| Formula | Space group | Functional | Cell volume [Å³] | Number of atoms in the cell |
|---|---|---|---|---|
| GaPt5Pd2 | #55 | r²SCAN | 240.3 | 16 |